First-principles data

BaAg2SiSeS3 in #1; DFT (r2SCAN) (remark: signs depend on the cell's orientation); electronic part of the linear electro-optic coefficient r43 0.71 pm/V; electronic part of the linear electro-optic coefficient r53 0.42 pm/V; electronic part of the linear electro-optic coefficient r11 -1.18 pm/V; electronic part of the linear electro-optic coefficient r22 -0.74 pm/V; electronic part of the linear electro-optic coefficient r62 0.34 pm/V; electronic part of the linear electro-optic coefficient r32 0.65 pm/V
Hf3Cu2Al7 in #166; BEEF-vdW (remark: doubtful: it includes the strain energy of another functional's geometry); heat of formation -0.34 eV/atom
Bi6Cr2O15 in #37; DFT (r2SCAN); optical dielectric constant 4.80; ε_ion 17.2; optical refractive index 2.19; optical birefringence 0.102; electronic zero-frequency reflectivity R(0) 0.139; electronic polarizability volume 49.0 Å³ per formula unit
paralaurionite (lead hydroxychloride); r²SCAN+rVV10; lattice vibrational free energy at 50 K 99 meV/atom; lattice vibrational free energy at 100 K 94 meV/atom; lattice vibrational free energy at 200 K 76 meV/atom; lattice vibrational free energy at 298 K 49 meV/atom; lattice vibrational free energy at 600 K -70 meV/atom; lattice vibrational free energy at 1000 K -279 meV/atom
Sr2Nb2O7 in Cmc21; r²SCANh; computed lowest direct bandgap 4.24 eV; computed band-gap energy (incl. SOC) 4.05 eV; D_calc 5.18 g/cm3; energy relative to the most stable decomposition products -10 meV/atom; vs observed: band gap = 4.1 eV ((110) layered perovskite), band gap = 4.0 eV (layered perovskite), density = 5.1 g/cm³ (X-ray density)
Hf3Ge2 in P4/mbm; DFT (r2SCAN); unscreened Drude plasma energy 3.45 eV; lowest principal unscreened plasma frequency 3.28 eV; position of the lowest plasmon resonance 18.68 eV; solar absorptance α_s (opaque) 49 %; T_vis of a 10 nm film 27 %; hyperbolic window width 0.00 eV
Sr2LaNbN4 in #31; DFT (r2SCAN) (remark: signs depend on the cell's orientation); electronic part of the linear electro-optic coefficient r33 2.40 pm/V; electronic part of the linear electro-optic coefficient r23 -1.11 pm/V; electronic part of the linear electro-optic coefficient r13 -0.74 pm/V; electronic part of the linear electro-optic coefficient r42 -1.01 pm/V; electronic part of the linear electro-optic coefficient r51 -0.77 pm/V
Na4LiBiO5 in #12; DFT (r2SCAN); energy above the convex hull 20 meV/atom; energy of cohesion 3.59 eV/atom; D_calc 4.53 g/cm3; formation energy with SOC -1.519 eV/atom
Rb3CuSi4 in #59; DFT (r2SCAN); m_h* (∥ c) 0.24 m₀; a-axis hole effective mass 2.5 m₀
Mn2Rh3Ge in P-3m1; PBEsol+DMFT; maximum long-time d-shell magnetic moment in the paramagnetic phase 3.878 μB; max. d-shell μ_inst 3.990 μB
CaH4C4O6 in C2221; DFT (r2SCAN); CBM effective mass 3.80 m₀
Ba3Ta4ReO15 in #127; hybrid DFT (HSE06); elastic modulus E at the HSE06 level 265 GPa; shear modulus calculated with the HSE06 hybrid functional 105 GPa; B 186 GPa
Cu2HgSiTe2Se2 in C2, P on Si's site, in the growth that favours it most; r²SCAN+rVV10 with HSE06 band edges; formation energy E_f of the defect with charge +1 for a Fermi level at the top of the valence band 0.96 eV; formation energy E_f of the defect with charge 0 for a Fermi level at the top of the valence band 1.68 eV; formation energy E_f of the defect with charge -1 for a Fermi level at the top of the valence band 2.53 eV
B6O in Cmcm; DFT (r2SCAN); second-order elastic constant C44 204 GPa; second-order elastic constant C55 221 GPa; second-order elastic constant C66 208 GPa
LiGaBr3 in P21/m; r²SCAN+rVV10 (remark: without LO-TO splitting); highest optical phonon frequency at Γ 316 cm-1
La5Ag2Zn in #140; DFT (r2SCAN); Zn 3d orbital occupancy per atom 9.9; occupied Zn 3d band center relative to the Fermi level -6.99 eV
TbCoSn2 in P-1; DFT (r2SCAN); second-order elastic constant C11 132 GPa; second-order elastic constant C12 44.3 GPa; second-order elastic constant C13 66.3 GPa; second-order elastic constant C22 114 GPa; second-order elastic constant C23 56.6 GPa; second-order elastic constant C33 153 GPa
HfRhAl in #189; DFT (r2SCAN); reflectivity for light of wavelength 450 nm 55 %; reflectivity for light of wavelength 550 nm 52 %; reflectivity for light of wavelength 633 nm 52 %; reflectivity for light of wavelength 650 nm 52 %
Al8C3N4 in #166; DFT (r2SCAN); plasma frequency ω_p 1.9 eV; rms Fermi velocity √⟨v_F²⟩ 0.41 ×10⁶ m/s; electron–phonon coupling-weighted log-average phonon energy ħω_log 43 meV; α²F(ω)/ω-weighted RMS phonon energy 58 meV; λ⟨ω²⟩ 840 meV²; median phonon energy weighted by α²F(ω)/ω 48 meV
C15H10Br4N2 in #2; r²SCAN+rVV10; average Bader volume per C atom 10.0 Å^3; average Bader volume per H atom 6.8 Å^3; average Bader volume per N atom 14.3 Å^3; average Bader volume per Br atom 34.6 Å^3
monoclinic PbTi3O7 (001)/trigonal TiS2 (0001) heterojunction; r²SCAN+rVV10 with HSE06 band edges; valence-band edge of PbTi3O7 above that of TiS2 -0.777 eV; conduction-band edge of PbTi3O7 above that of TiS2 1.90 eV
BeSiBiSb in Cc; DFT (PBEsol) (remark: doubtful); ε_s 16.8
CeIrH3 in #63; DFT (r2SCAN); Ce 5d orbital occupancy per atom 2.1; occupied Ce 5d band center relative to the Fermi level -4.02 eV; Ce 4f orbital occupancy per atom 1.2; occupied Ce 4f band center relative to the Fermi level -0.60 eV; Ir 5d orbital occupancy per atom 7.9; occupied Ir 5d band center relative to the Fermi level -3.31 eV
YAg3Te3 in #148, holes; HSE06 + spin-orbit coupling; thermoelectric power (TEP) at 900 K with doping of 1e+18 per cubic centimetre 572 μV K⁻¹; thermoelectric power (TEP) at 900 K with doping of 1e+19 per cubic centimetre 379 μV K⁻¹; thermoelectric power (TEP) at 900 K with doping of 1e+20 per cubic centimetre 216 μV K⁻¹; thermoelectric power (TEP) at 900 K with doping of 1e+21 per cubic centimetre 81 μV K⁻¹